Computed values

HSE06 hybrid DFT run on intermetallic Y6MnSn2, (10-10) slab, with a thickness of about 14 Å, orientation given in the ordered crystal's own axes finished: density of states N(E) averaged over approximately E_F ± 0.2 eV = 0.409 states/eV per atom, largest atomic spin magnetic moment = 4.053 μB
r2SCAN+rVV10 run on tetragonal TiAlN2(110) [rock salt (100)]/cubic TiN(100) stack, fit 2 finished: separation work = 3.65 J/m², smallest cross-interface atomic separation = 1.97 Å, work function difference (TiAlN2 minus TiN) = -0.310 eV
r2SCAN+D3(BJ)-ATM run on ordered Mg0.75Cd0.25O (space group Cmmm, #65) finished: E_form = -2.51 eV per atom
r2SCAN+rVV10 run on CeMgI6 (space group P-31m) finished: E_form = -1.22 eV per atom
r2SCAN meta-GGA run on ordered Ta0.5Nb0.5Mn (space group P4/mmm, #123) finished: resistivity ρ at 300 K = 5.1 μΩ·cm
r2SCAN meta-GGA run on intermetallic VAgAl (space group P4/nmm, #129) finished: calculated energy band gap = 0.00 eV
r2SCAN+rVV10 with HSE06 band edges run on BaPdTe (space group I41md), F on Te's site, in the growth that favours it most finished: charge-state +1 formation energy (E_F at the VB maximum) = 2.19 eV, charge-state 0 formation energy (E_F at the VB maximum) = 3.09 eV
r2SCAN meta-GGA run on MgFe2Pd8 (space group C2/m) finished: elastic tensor component C44 = 78.4 GPa, elastic tensor component C55 = 37.6 GPa, elastic tensor component C66 = 78.7 GPa, elastic tensor component C15 = -18.3 GPa, elastic tensor component C25 = 8.4 GPa, elastic tensor component C35 = 17.6 GPa
r2SCAN meta-GGA run on Rb4CaCd3F12 (space group Im-3m) finished: calculated energy band gap = 4.50 eV
r2SCAN+U+rVV10 run on manganese vanadium bromide (Mn3VBr8) (space group R-3m, #166) finished: spacing between the uppermost valence band and the next one of like spin = 0.00 eV
r2SCAN+U run on vistepite (Mn4SnH2Si4B2O18) finished: electron effective mass m_n* (density of states) = 0.42 m_e, N_c at room temperature = 6.8e+18 cm⁻³, separation between the lowest conduction band and the next one of the same spin = 1.56 eV, energy offset to the CBM of the other spin channel = 0.02 eV, hole effective mass = 9.6 m_e, m*_DOS,h = 6.3 m_e
r2SCAN meta-GGA run on Be4Te3Se (space group P-4m2) finished: average on-site harmonic force constant for beryllium = 108 N/m, average on-site harmonic force constant for tellurium = 155 N/m, average on-site harmonic force constant for selenium = 132 N/m
DFT-LDA run on WMoS3Te (space group Cm) finished: effective mass of electrons = 0.52 m_e
r2SCAN+U run on CsMgMoF6 (space group Imma) finished: average spin moment per Mo atom including induced moments = 3 μB
HSE06 + spin-orbit coupling run on platinum(IV) selenide (space group R-3m, #166) finished: intrinsic electrical conductivity in the a direction divided by the relaxation time at room temperature = 0.00056 ×10¹⁸ per Ω m s, intrinsic electrical conductivity in the a direction divided by the relaxation time at 600 K = 0.14 ×10¹⁸ per Ω m s, intrinsic electrical conductivity in the a direction divided by the relaxation time at 900 K = 1.1 ×10¹⁸ per Ω m s, relaxation-time-normalized electrical conductivity of the undoped crystal parallel to the c axis at room temperature = 0.00095 ×10¹⁸ per Ω m s, relaxation-time-normalized electrical conductivity of the undoped crystal parallel to the c axis at 600 K = 0.20 ×10¹⁸ per Ω m s, relaxation-time-normalized electrical conductivity of the undoped crystal parallel to the c axis at 900 K = 1.4 ×10¹⁸ per Ω m s
r2SCAN + spin-orbit coupling run on titanium tin oxide (TiSn2O4) (space group P4_2/mbc, #135), conduction electrons (remark: The undoped crystal's own electrons and holes change the coefficient by 10 μV/K or more up to 10¹⁸ per cm³ at 900 K, and the second set's often at heavier doping and lower temperature too. Those values hang on the gap, and on giving electrons and holes the same relaxation time. r2SCAN usually makes a gap too narrow) finished: Seebeck coefficient α for a doping density of 1e+18/cm³ at 600 K = -713 uV/K, Seebeck coefficient α for a doping density of 1e+19/cm³ at 600 K = -515 uV/K, Seebeck coefficient α for a doping density of 1e+20/cm³ at 600 K = -321 uV/K, Seebeck coefficient α for a doping density of 1e+21/cm³ at 600 K = -144 uV/K
PBEsol + spin-orbit coupling run on titanium telluride (TiTe4) (space group P4/mcc, #124) finished: Drude plasma frequency in the a direction = 1.9 eV, plasma frequency ω_p along c = 1.8 eV
r2SCAN meta-GGA run on strontium nickel phosphide (SrNi2P2) (space group P4/nmm, #129) finished: E_form = -0.81 eV per atom
DFT (PBEsol) run on intermetallic CoNi4Fe3 (space group I4/mmm, #139), at the lattice parameters of CoPt4Fe3 (remark: doubtful) finished: magnetic moment = 1.64 Bohr magnetons per atom
r2SCAN + spin-orbit coupling run on AgZnPO4 (space group P21/c), holes (remark: The holes are so heavy that they may hop rather than move in bands, which the calculation assumes) finished: Seebeck coefficient α for a doping density of 1e+18/cm³ at room temperature = 753 uV/K, Seebeck coefficient α for a doping density of 1e+19/cm³ at room temperature = 554 uV/K, Seebeck coefficient α for a doping density of 1e+20/cm³ at room temperature = 357 uV/K, Seebeck coefficient α for a doping density of 1e+21/cm³ at room temperature = 166 uV/K
r2SCAN meta-GGA run on lanthanum copper aluminum selenide (La2CuAlSe5) (space group Cmc2_1, #36) finished: E_form = -1.61 eV per atom
MACE-MPA-0 (machine-learned potential) run on Cu2HgSnTe3Se (space group Cm, #8) finished: Hill-averaged shear modulus G_H = 15.61 GPa, E_VRH = 41.68 GPa, highest Γ-point phonon frequency of the simulation cell = 180.8 cm^-1, ΔH_mix relative to Cu2HgSnTe4 (I-42m) and Cu2HgSnSe4 (I-42m) = 2.209 meV per atom, Poisson's ratio (Voigt–Reuss–Hill average) = 0.335, polycrystalline longitudinal sound velocity = 3.158 km s⁻¹
r2SCAN+U run on Cu2Mn3V(PO4)6 (space group P1, #1) finished: electron effective mass m_e* (7° off the b-axis) = 4.6 m_e, electron effective mass at 20° from the normal to the bc plane = 20 m_e
r2SCAN meta-GGA run on Ta4CN3 (space group Pm-3m), C 1s core level, reference: graphite, in space group 194 finished: binding energy below the Fermi energy = 283.20 eV, binding energy shift ΔE_B = -1.20 eV, core-level binding energy shift due to initial-state effects = -0.04 eV, screening contribution to the core-level shift = -1.16 eV